YbP (Fm-3m) by r2SCAN => magnetic moment 0.00 μB per formula unit
CoNi<sub>4</sub>Sn (F-43m) by r2SCAN => net magnetic moment per formula unit 3.38 μB
IrCoNiAl<sub>3</sub> (Amm2) by v2-sregTM (remark: another spin order may be lower) => magnetic moment 1.09 μB/formula unit
LaYNiGa<sub>2</sub> (Cmcm) by r2SCAN => net moment 0.00 μB/formula unit
YAg<sub>3</sub>Se<sub>3</sub> (P1) by r2SCAN+rVV10 => net magnetic moment per formula unit 0.00 μB
Fe<sub>5</sub>Pt<sub>2</sub>Ni<sub>3</sub> (P2/m) by r2SCAN (remark: another spin order may be lower) => total spin moment per formula unit 17.34 μB
Lu<sub>2</sub>WOs<sub>5</sub>Si<sub>2</sub> (P4/mbm) by PBE => net magnetic moment 0.00 μB per formula unit
AgPdTeO<sub>6</sub> (P-31c) by r2SCAN => net magnetic moment 1.00 μB/formula unit
Tl<sub>2</sub>MnSnTe<sub>4</sub> (I-42m) by r2SCAN => net moment per formula unit 0.00 μB
Co<sub>2</sub>InAg<sub>3</sub>Cu<sub>4</sub> (Amm2) by r2SCAN (remark: another spin order may be lower) => magnetic moment 3.48 μB per formula unit
Sr<sub>2</sub>PtCo<sub>3</sub> (R-3m) by SCAN+rVV10 (remark: another spin order may be lower) => magnetic moment per formula unit 4.4 μB
Sc<sub>2</sub>B<sub>3</sub>C<sub>3</sub> (P6<sub>3</sub>/mcm) by r2SCAN => magnetic moment 0.00 μB/formula unit
GdNiGe3 (Cmmm) by r2SCAN => net moment 0.00 μB per formula unit
Pt<sub>8</sub>In<sub>2</sub>P (P4/mmm) by r2SCAN => net magnetic moment per formula unit 0.00 μB
K2CoMnS4 (I-4) by r2SCAN => net magnetic moment per formula unit 0.00 μB
RuAg<sub>2</sub>Cu<sub>3</sub> (P3m1) by WC => net moment per formula unit 0.45 μB